B2 HfCo (Pm-3m, cubic); SCAN; total magnetic moment 1.03 μB per formula unit
Ni2CoPd (P-6m2, hexagonal); vdW-DF (remark: another spin order may be lower); total magnetic moment 3.31 μB per formula unit
Ca2Nb2O7 (P21, monoclinic); DFT (r2SCAN); total magnetic moment 0.00 μB per formula unit
L12 PuPd3 (Pm-3m); DFT-PBEsol (remark: not the ground state); total magnetic moment 0.00 μB per formula unit